Computed values

r2SCAN meta-GGA predicts that Ca<sub>2</sub>SrP<sub>2</sub>O<sub>8</sub> in R-3m has a unit-cell volume (hexagonal axes, Z = 3) of 460.5 Å³.
r2SCAN-L gives Ga<sub>3</sub>BN<sub>2</sub>P<sub>2</sub> in P-4m2 a conventional cell volume of 108.1 Å³ and a number of atoms in the cell of 8.
DFT (PBE) predicts that NaBiO<sub>2</sub> (sodium bismuth oxide) in C2/c has a unit cell volume (16 atoms) of 258.1 Å³.
DFT (PBEsol) gives KMo<sub>3</sub>S<sub>3</sub> (potassium molybdenum sulfide) in P6<sub>3</sub>/m a unit cell volume of 289.7 Å³, a number of formula units Z of 2 and a volume per atom of 20.69 Å³.
r2SCAN meta-GGA predicts that SrBi2Nb2O9 in Cmc21 has a unit cell volume (Z = 4) of 778.4 Å³.
MACE-MPA-0 (machine-learned potential) predicts that Mg<sub>4</sub>IrAgGe<sub>2</sub> (magnesium iridium silver germanide) in P-6m2 has a conventional cell volume of 148.3 Å³, a number of formula units Z of 1 and a volume per atom of 18.54 Å³.
DFT-LDA gives CuPt-ordered GaAlAs2 in R3m a cell volume (hexagonal axes) of 266.8 Å³ and a number of formula units Z of 3.
DFT (PBEsol) predicts that Ga<sub>5</sub>N<sub>4</sub>P in Imm2 has a unit cell volume of 256.4 Å³ and a number of formula units Z of 2.
r2SCAN meta-GGA gives Cs<sub>2</sub>PbZnO<sub>4</sub> (cesium lead zinc oxide) in Pc a unit cell volume of 328.6 Å³, a number of formula units Z of 2 and a volume per atom of 20.54 Å³.
r2SCAN meta-GGA gives Ti4Al3Si4Ge in C2 a unit cell volume of 363.2 Å³ and a number of formula units Z of 2.
MACE-MPA-0 (machine-learned potential) predicts that PbHg<sub>2</sub>ZnTe<sub>4</sub> (lead mercury zinc telluride) in Pmm2 has a cell volume of 304.0 Å³ and a number of formula units Z of 1.
r2SCAN meta-GGA predicts that SrCu2(BO3)2 in I4/mcm has a unit cell volume (44 atoms) of 541.2 Å³ and a volume per atom of 12.30 Å³.
r2SCAN+SOC predicts that Cs<sub>2</sub>ZnCl<sub>5</sub> (cesium zinc chloride) in P4/mmm has a unit cell volume (8 atoms) of 257.4 Å³ and a volume per atom of 32.17 Å³.
WC gives Ba<sub>2</sub>Pb<sub>3</sub>SnS<sub>6</sub> (barium lead tin sulfide) in C2 a unit cell volume (24 atoms) of 667.3 Å³ and a volume per atom of 27.80 Å³.
r2SCAN+rVV10 gives orthorhombic BeSiN<sub>2</sub> in Pna2<sub>1</sub> a volume of the conventional unit cell (Z = 4) of 133.1 Å³.
HSE06 hybrid DFT predicts that Cs<sub>2</sub>KRbMg<sub>2</sub>Cd<sub>2</sub>Sb<sub>4</sub> in Fmm2 has a unit cell volume of 1707 Å³ and a number of formula units Z of 4.
r2SCAN+rVV10 gives RbAuO<sub>2</sub> (rubidium gold oxide) in Cmcm a unit cell volume of 329.6 Å³ and a number of atoms in the cell of 16.
r2SCAN+rVV10 predicts that Mo2SiO7 in P2 has a volume of the unit cell of 968.8 Å³ and a number of formula units Z of 8.
PET-MAD-S 1.6 (machine-learned potential) predicts that AlBP<sub>2</sub> in R3m has a unit cell volume (hexagonal axes) of 381.7 Å³ and a number of atoms in the cell of 24.
r2SCAN+rVV10 predicts that C<sub>8</sub>N<sub>2</sub>F<sub>4</sub> in P2<sub>1</sub>2<sub>1</sub>2<sub>1</sub> has a unit cell volume of 701.7 Å³ and a number of formula units Z of 4.
r2SCAN meta-GGA predicts that CsBaBiThO6 in F-43m has a volume of the conventional unit cell of 686.4 Å³ and a number of atoms in the cell of 40.
r2SCAN+U predicts that FeRh<sub>2</sub>O<sub>4</sub> (iron rhodium oxide) in I4<sub>1</sub>/amd has a cell volume V of 315.3 Å³ and a number of atoms in the cell of 28.
r2SCAN+rVV10 predicts that AgBiSn<sub>2</sub>Se<sub>4</sub> (silver bismuth tin selenide) in C2/m has a unit cell volume (Z = 2) of 412.0 Å³.
HSE06+D3 predicts that AgHg2Te2I in Imm2 has a volume of the conventional unit cell (12 atoms) of 403.2 Å³ and a volume per atom of 33.60 Å³.